Q: What does SevenNet-0 (machine-learned potential) give for spinel magnesium gallate?
A: The unit cell volume (Z = 8) is 605.4 Å³ and the volume per atom is 10.81 Å³.

Q: What does r²SCAN give for LiTl3F6 (#166)?
A: The cell volume V (hexagonal axes) is 960.0 Å³ and the number of formula units Z is 6.

Q: What does r²SCAN give for CsAl(CO3)2 (#167)?
A: The cell volume (hexagonal axes) is 787.2 Å³ and the number of atoms in the cell is 60.

Q: What does r2SCAN+rVV10 give for La3RuN5 (#62)?
A: The volume of the unit cell (36 atoms) is 574.9 Å³.